Computed values

With r2SCAN meta-GGA, we obtain for face-centered cubic Ag a volume of the conventional unit cell of 69.20 Å³, a number of atoms in the cell of 4 and a volume per atom of 17.30 Å³. With PET-OMat-S (machine-learned potential), we obtain for SiC [Cm] a unit-cell volume of 224.2 Å³ and a number of formula units Z of 10.